formula; symmetry; theory; remark; result
rhombohedral lithium niobate; R3c; BEEF-vdW; -; volume of the conventional unit cell (hexagonal axes, Z = 6) 328.5 Å³
tetragonal aluminum niobate; P-4m2; SevenNet-l3i5 (machine-learned potential); -; conventional cell volume (Z = 1) 61.25 Å³
orthorhombic InAl2Co3Ir3Sc3; Imm2; vdW-DF3-opt1; -; unit-cell volume (Z = 2) 346.9 Å³
Cd2Hg2S3Se; Pmm2; PET-MAD-S 1.6 (machine-learned potential); -; cell volume (8 atoms) 213.0 Å³
monoclinic Mo2BaTeO9; P21; r2SCAN+rVV10; -; "conventional cell volume 359.6 Å³; number of atoms in the cell 26; volume per atom 13.83 Å³"
1T-palladium ditelluride; -; BEEF-vdW; -; "unit cell volume 78.49 Å³; number of formula units Z 1"
orthorhombic ruthenium sesquisilicide; -; hybrid DFT (HSE06); -; unit cell volume (Z = 8) 540.0 Å³
monoclinic VKB2O6; Cm; DFT (r2SCAN); -; "volume of the conventional unit cell 258.4 Å³; number of formula units Z 2"
hexagonal Bi2In; P6/mmm; r2SCAN+rVV10; -; unit cell volume (Z = 1) 91.47 Å³
Ga3P2As; Pmn21; DFT (PBEsol); -; "unit cell volume 251.0 Å³; number of atoms in the cell 12"
tetragonal PbBeMgGeP4; I-4; PET-OMat-S (machine-learned potential); -; "unit cell volume 350.0 Å³; number of formula units Z 2"
monoclinic TaSi3C2Ge2; Cm; GFN1-xTB (tight binding); doubtful: it relaxed to a cell whose proportions differ from the given one's by over 8%; "conventional cell volume (16 atoms) 237.4 Å³; volume per atom 14.84 Å³"